First-principles data

At the SevenNet-l3i5 (machine-learned potential) level, AuBaInPt (space group No. 160) shows a lowest optical phonon frequency at Γ (imaginary shown as negative) of 55.76 cm-1. At the r²SCAN+rVV10 with HSE06 band edges level, the platinum ditelluride/WSSe vdW heterojunction shows a conduction-band edge of PtTe$_{2}$ above that of WSSe of -0.579 eV.